When Cr$_2$O$_6$Pd [Pnnm] (600 K) is calculated with r2SCAN+U, the cubic forces at classical thermal displacements percent of harmonic is 18, the four phonon percent of heat carrying phonons scattering is 4 and the tunnelling percent of conductivity is 4.

When Al$_2$S$_5$SeZn$_3$ [R3] (600 K) is calculated with DFT-r2SCAN, the cubic forces at classical thermal displacements percent of harmonic is 27, the four phonon percent of heat carrying phonons scattering is 17 and the tunnelling percent of conductivity is 5.

We ran r2SCAN+U on NiP2O6 [C2/c] (at 600 K) and found that its cubic forces at classical thermal displacements percent of harmonic is 18, its four phonon percent of heat carrying phonons scattering is 32 and its tunnelling percent of conductivity is 43.

When La2FeGaO6 [P21/c] (at 600 K) is calculated with r2SCAN+U, the cubic forces at classical thermal displacements percent of harmonic is 20, the four phonon percent of heat carrying phonons scattering is 11 and the tunnelling percent of conductivity is 29.

When La3Au3Sb4 [I-43d] (at 600 K) is calculated with r2SCAN+rVV10, the cubic forces at classical thermal displacements percent of harmonic is 27 and the tunnelling percent of conductivity is 17.

We ran r2SCAN+U on Ba2FeScO5 [P21/m] (at 300 K) and found that its cubic forces at classical thermal displacements percent of harmonic is 17, its four phonon percent of heat carrying phonons scattering is 9 and its tunnelling percent of conductivity is 17.

We ran r2SCAN+rVV10 on PbSb$_2$Te$_4$ [R$\bar{3}$m] (300 K) and found that its cubic forces at classical thermal displacements percent of harmonic is 23, its four phonon percent of heat carrying phonons scattering is 11 and its tunnelling percent of conductivity is 18.

When AuCuF$_4$ [P$\bar{1}$] (300 K) is calculated with DFT-r2SCAN, the cubic forces at classical thermal displacements percent of harmonic is 23, the four phonon percent of heat carrying phonons scattering is 17 and the tunnelling percent of conductivity is 20.

When IrO$_6$Y$_3$ [R$\bar{3}$] (300 K) is calculated with DFT-r2SCAN, the cubic forces at classical thermal displacements percent of harmonic is 16, the four phonon percent of heat carrying phonons scattering is 4 and the tunnelling percent of conductivity is 5.

When CuNi9O10 [P-1] (at 300 K) is calculated with r2SCAN+U, the cubic forces at classical thermal displacements percent of harmonic is 18 and the four phonon percent of heat carrying phonons scattering is 9.

We ran r2SCAN+rVV10 on BiNSr$_3$ [P6$_3$/mmc] (300 K) and found that its cubic forces at classical thermal displacements percent of harmonic is 15, its four phonon percent of heat carrying phonons scattering is 13 and its tunnelling percent of conductivity is 5.

We ran DFT-r2SCAN on MgZn2-type Be$_2$Cr (300 K) and found that its cubic forces at classical thermal displacements percent of harmonic is 11, its four phonon percent of heat carrying phonons scattering is 2 and its tunnelling percent of conductivity is 0.00.

We ran r2SCAN+U on SrFe(PO4)F2 [P21/c] (at 300 K) and found that its cubic forces at classical thermal displacements percent of harmonic is 14, its four phonon percent of heat carrying phonons scattering is 20 and its tunnelling percent of conductivity is 36.

We ran r2SCAN+U on MnNi$_2$O$_{24}$P$_6$Ti$_3$ [R3] (300 K) and found that its cubic forces at classical thermal displacements percent of harmonic is 13, its four phonon percent of heat carrying phonons scattering is 19 and its tunnelling percent of conductivity is 31.

When La2Pt2O5 [P42/m] (at 300 K) is calculated with DFT-r2SCAN, the cubic forces at classical thermal displacements percent of harmonic is 16, the four phonon percent of heat carrying phonons scattering is 4 and the tunnelling percent of conductivity is 3.

We ran DFT-r2SCAN on CuInO$_8$W$_2$ [C2/c] (600 K) and found that its cubic forces at classical thermal displacements percent of harmonic is 21, its four phonon percent of heat carrying phonons scattering is 20 and its tunnelling percent of conductivity is 31.

We ran r2SCAN+rVV10 on Ba$_4$KOSb$_3$ [I4/mcm] (300 K) and found that its cubic forces at classical thermal displacements percent of harmonic is 21, its four phonon percent of heat carrying phonons scattering is 16 and its tunnelling percent of conductivity is 8.

When Ba$_6$S$_{14}$Zn$_6$Zr [I4/mcm] (300 K) is calculated with r2SCAN+rVV10, the cubic forces at classical thermal displacements percent of harmonic is 20, the four phonon percent of heat carrying phonons scattering is 12 and the tunnelling percent of conductivity is 24.

We ran r2SCAN+U on Na2CoGeO4 [Pmn21] (at 600 K) and found that its cubic forces at classical thermal displacements percent of harmonic is 26, its four phonon percent of heat carrying phonons scattering is 15 and its tunnelling percent of conductivity is 11.

We ran DFT-r2SCAN on BiRuS [P21/c] (at 600 K) and found that its cubic forces at classical thermal displacements percent of harmonic is 18, its four phonon percent of heat carrying phonons scattering is 4 and its tunnelling percent of conductivity is 1.

When AcClHI [R3m] (300 K) is calculated with r2SCAN+rVV10, the cubic forces at classical thermal displacements percent of harmonic is 20, the four phonon percent of heat carrying phonons scattering is 9 and the tunnelling percent of conductivity is 1.

We ran DFT-r2SCAN on calcium metatantalate [Pnma] (300 K) and found that its cubic forces at classical thermal displacements percent of harmonic is 14, its four phonon percent of heat carrying phonons scattering is 5 and its tunnelling percent of conductivity is 9.

When LaPS [Pnma] (300 K) is calculated with DFT-r2SCAN, the cubic forces at classical thermal displacements percent of harmonic is 17, the four phonon percent of heat carrying phonons scattering is 4 and the tunnelling percent of conductivity is 3.

When CuSScSe [C2/m] (300 K) is calculated with DFT-r2SCAN, the cubic forces at classical thermal displacements percent of harmonic is 22, the four phonon percent of heat carrying phonons scattering is 14 and the tunnelling percent of conductivity is 5.